Simulation summary

r²SCAN predicts that tetragonal CaCo2BP in I4mm has an interband ε2 averaged over 800–2500 nm of 19.
r²SCAN gives Ba2Ag4InSn3 in P-4m2 (remark: metallic, and in good metals electrons carry most of the heat) a Pugh's ductility index (B/G) of 2.53, a longitudinal sound velocity vL of 3.34 km s⁻¹, a shear sound velocity of 1.70 km s⁻¹, an average elastic wave velocity vm of 1.90 km s⁻¹, a TD of 189 K and a minimum lattice thermal conductivity κ_min of 0.42 W/(m K).
mBEEF gives Co3Cu in P4/mmm a total magnetic moment per atom of 1.35 μ_B/atom.
r²SCAN gives orthorhombic Fe2CoPt6 in Fmmm a closest Fe–Pt contact distance of 2.59 Å and a closest Co–Pt contact distance of 2.63 Å.